Simulation summary

According to r2SCAN, Pt2Cu2ZnGa2 (space group C2/m) has a density of states at the Fermi level with spin-orbit coupling of 0.21 per eV per atom.
At the LDA level, ZnPSe2S (space group P-1) shows a cell volume per atom of 20.4 Å^3/atom.
At the r2SCAN+rVV10 with HSE06 band edges level, cubic InP(110)/rhombohedral BaTiF$_6$(01-12) shows a valence-band offset (InP minus BaTiF$_6$) of 5.31 eV and a conduction-band offset (InP minus BaTiF$_6$) of 0.0507 eV.
At the PET-MAD-S 1.6 (machine-learned potential) level, BaCaMg$_4$Bi$_4$ (space group No. 67) (remark: without LO-TO splitting) shows an ω$_{max}$(Γ) of 292 cm-1.